Calculated properties

Q: What does r2SCAN+rVV10 give for P213 RhSi(100) on P42/mnm ZnF2(100) (remark: this method failed a lab check: work of separation)?
A: The ideal work of separation is 0.83 J m⁻².